formula  symmetry  method  result
FeNiP6  C2/m  r2SCAN  Vzz(Fe) -2.62 ×10²¹ V/m²; (Vxx − Vyy)/Vzz at the Fe site 0.18; Vzz(Ni) -3.28 ×10²¹ V/m²; (Vxx − Vyy)/Vzz at the Ni site 0.27; absolute value of the nuclear quadrupole coupling constant of nickel 12.9 MHz; highest ν_NQR(Ni) 6.51 MHz
Cs2PoBr2Cl4  I4/mmm  r2SCAN+rVV10  Vzz(Br) 31.8 ×10²¹ V/m²; (Vxx − Vyy)/Vzz at the Br site 0.00; absolute value of the nuclear quadrupole coupling constant of bromine 237 MHz; highest ν_NQR(Br) 119 MHz; Vzz(Cl) 13.9 ×10²¹ V/m²; (Vxx − Vyy)/Vzz at the Cl site 0.05
Sr5Sn2  Ibam  r2SCAN  Vzz(Sn) -3.40 ×10²¹ V/m²; (Vxx − Vyy)/Vzz at the Sn site 0.50
Zr3SbSe8  R-3m  r2SCAN+rVV10  Vzz(Zr) -1.23 ×10²¹ V/m²; (Vxx − Vyy)/Vzz at the Zr site 0.53; absolute value of the nuclear quadrupole coupling constant of zirconium 5.24 MHz; highest ν_NQR(Zr) 1.50 MHz; Vzz(Sb) -4.80 ×10²¹ V/m²; (Vxx − Vyy)/Vzz at the Sb site 0.01
BaYAuS3  Cmcm  r2SCAN  Vzz(Ba) -2.83 ×10²¹ V/m²; absolute value of the nuclear quadrupole coupling constant of barium 16.2 MHz; highest ν_NQR(Ba) 8.13 MHz; Vzz(Y) 3.07 ×10²¹ V/m²; (Vxx − Vyy)/Vzz at the Y site 0.14
Ba3Fe2RuO9  P63mc  r2SCAN+U  Vzz(Ru) -6.64 ×10²¹ V/m²; (Vxx − Vyy)/Vzz at the Ru site 0.00; absolute value of the nuclear quadrupole coupling constant of ruthenium 73.8 MHz; highest ν_NQR(Ru) 22.1 MHz
Ta2CSe2  R-3m  r2SCAN+rVV10  Vzz(Se) -5.80 ×10²¹ V/m²; (Vxx − Vyy)/Vzz at the Se site 0.00
Ni3PtSe8  R-3m  r2SCAN+rVV10  Vzz(Ni) 1.31 ×10²¹ V/m²; (Vxx − Vyy)/Vzz at the Ni site 0.49; absolute value of the nuclear quadrupole coupling constant of nickel 5.14 MHz; highest ν_NQR(Ni) 2.67 MHz
Pt2CuSn4  R-3m  r2SCAN  Vzz(Cu) -6.48 ×10²¹ V/m²; (Vxx − Vyy)/Vzz at the Cu site 0.00; absolute value of the nuclear quadrupole coupling constant of copper 34.5 MHz; highest ν_NQR(Cu) 17.2 MHz
WRuB  C2/m  r2SCAN  Vzz(B) 0.38 ×10²¹ V/m²; (Vxx − Vyy)/Vzz at the B site 0.68; absolute value of the nuclear quadrupole coupling constant of boron 0.373 MHz; highest ν_NQR(B) 0.200 MHz
Rh3SeI7  P3m1  r2SCAN+rVV10  Vzz(Rh) -1.09 ×10²¹ V/m²; (Vxx − Vyy)/Vzz at the Rh site 0.82; Vzz(Se) -8.97 ×10²¹ V/m²; (Vxx − Vyy)/Vzz at the Se site 0.00
Mn2Rh3Ga  Cmmm  r2SCAN  Vzz(Ga) -0.69 ×10²¹ V/m²; (Vxx − Vyy)/Vzz at the Ga site 0.33; absolute value of the nuclear quadrupole coupling constant of gallium 2.84 MHz; highest ν_NQR(Ga) 1.45 MHz